Calculated properties

When ScInSi2O7 (space group C2) is calculated with PBE, the conventional cell volume is 267.1 Å³ and the number of atoms in the cell is 22.
When Ba₂Bi₃ (space group Immm) is calculated with r²SCAN, the conventional cell volume (10 atoms) is 393.6 Å³ and the volume per atom is 39.36 Å³.